| formula | symmetry | functional | result |
|---|---|---|---|
| monoclinic Au$_{3}$Cs$_{6}$ICl$_{2}$ | C2/m | r2SCAN+rVV10 | number of electrons in occupied 5p states per Cs atom 6.0; VBM-referenced center of mass of the occupied Cs 5p partial DOS -7.39 eV; number of electrons in occupied 5d states per Au atom 10; VBM-referenced center of mass of the occupied Au 5d partial DOS -1.11 eV; number of electrons in occupied 5p states per I atom 5.7; VBM-referenced center of mass of the occupied I 5p partial DOS -1.01 eV |
| tetragonal Mg30NiMnO32 | P4/mmm | r2SCAN+U | number of electrons in occupied 3d states per Ni atom 8.2; VBM-referenced center of mass of the occupied Ni 3d partial DOS -3.69 eV; number of electrons in occupied 3d states per Mn atom 5.2; VBM-referenced center of mass of the occupied Mn 3d partial DOS -2.52 eV; number of electrons in occupied 2p states per O atom 5.5; VBM-referenced center of mass of the occupied O 2p partial DOS -3.72 eV |